According to DFT-r2SCAN, Rh2ZnSn (#123) has a mean Rh Bader volume of 17.0 Å3, a mean Zn Bader volume of 11.1 Å3 and a mean Sn Bader volume of 14.8 Å3.
At the r2SCAN+rVV10 level, MnTiTe4 (#10) shows a mean Mn Bader volume of 12.3 Å3, a mean Ti Bader volume of 10.8 Å3 and a mean Te Bader volume of 35.7 Å3.
At the DFT-r2SCAN level, ScMgAu4 (C2/m) shows a mean Sc Bader volume of 10.2 Å3, a mean Mg Bader volume of 5.6 Å3 and a mean Au Bader volume of 23.1 Å3.
At the r2SCAN+U level, Co3Al2Si3O12 (#230) shows a mean Co Bader volume of 9.3 Å3, a mean Al Bader volume of 3.1 Å3, a mean Si Bader volume of 2.8 Å3 and a mean O Bader volume of 12.1 Å3.
At the DFT-r2SCAN level, Mg6Au5Sn (#71) shows a mean Mg Bader volume of 5.9 Å3, a mean Au Bader volume of 30.8 Å3 and a mean Sn Bader volume of 30.3 Å3.
At the DFT-r2SCAN level, Zr6IrGe2 (#189) shows a mean Zr Bader volume of 17.0 Å3, a mean Ir Bader volume of 28.0 Å3 and a mean Ge Bader volume of 26.0 Å3.
According to DFT-r2SCAN, SrCu2P2 (#129) has a mean Sr Bader volume of 16.8 Å3, a mean Cu Bader volume of 13.1 Å3 and a mean P Bader volume of 20.4 Å3.
At the DFT-r2SCAN level, ScCo2SiC (Cmcm) shows a mean Sc Bader volume of 9.9 Å3, a mean Co Bader volume of 12.2 Å3, a mean Si Bader volume of 13.0 Å3 and a mean C Bader volume of 12.0 Å3.
According to DFT-r2SCAN, LaRu2Ge2 (#139) has a mean La Bader volume of 21.2 Å3, a mean Ru Bader volume of 19.0 Å3 and a mean Ge Bader volume of 17.4 Å3.
At the r2SCAN+rVV10 level, Cs7SbH2Br2 (#44) shows a mean Cs Bader volume of 44.0 Å3, a mean Sb Bader volume of 87.5 Å3, a mean H Bader volume of 22.0 Å3 and a mean Br Bader volume of 45.3 Å3.
At the DFT-r2SCAN level, CuMgIn4S8 (#160) shows a mean Cu Bader volume of 14.7 Å3, a mean Mg Bader volume of 5.6 Å3, a mean In Bader volume of 15.9 Å3 and a mean S Bader volume of 27.3 Å3.
According to DFT-r2SCAN, VPd6Ag3 (P21/m) has a mean V Bader volume of 9.8 Å3, a mean Pd Bader volume of 16.3 Å3 and a mean Ag Bader volume of 15.7 Å3.